First-principles data

r2SCAN+SOC predicts that ordered In1.5Ga0.5O3 (space group R-3, rhombohedral) has a magnitude of the valence-band spin splitting of 0.00 meV, a VB spin-splitting coefficient α of 0.00 eV Å, a conduction-electron spin splitting of 0.00 meV and a SOC-induced spin-splitting parameter α (conduction band) of 0.00 eV Å.
r2SCAN predicts that PtSnO4 (space group I41md, tetragonal) has a rate of change of the band gap with pressure of 23.7 meV/GPa, a computed derivative of the band gap with respect to ln V of -5.42 eV, a computed rate of change of the minimum vertical gap with the natural logarithm of volume of -5.47 eV and a bulk modulus of elasticity of 229 GPa.